We ran GGA-PBEsol on Cd3PClI2 (space group Pm) and found that its volume of the conventional unit cell is 236.5 Å³ and its number of atoms in the cell is 7.
When GeIr (space group Pnma) is calculated with r²SCAN, the volume of the conventional unit cell (8 atoms) is 125.0 Å³ and the volume per atom is 15.63 Å³.